Calculated properties

DFT-PBEsol predicts that Ga₂AlAs₃ (gallium aluminum arsenide) (P3m1) has a volume of the unit cell of 273.1 Å³ and a number of formula units Z of 2. hybrid DFT (HSE06) gives W (Pm-3n) a volume of the unit cell of 128.4 Å³, a number of atoms in the cell of 8 and a volume per atom of 16.05 Å³.